At the r2SCAN's harmonic phonons level, zinc-blende beryllium telluride shows a zero-point shift of the gap at a fixed lattice, with r2SCAN's phonons of -101 meV and a shift of the gap at 300 K at a fixed lattice, with r2SCAN's phonons of -154 meV.